Simulation summary

Calculations on ZrV3CN3 (space group #38) with HSE06 hybrid DFT yield an electronic density of states near the Fermi level (within about 0.2 eV) of 0.244 states/eV per atom.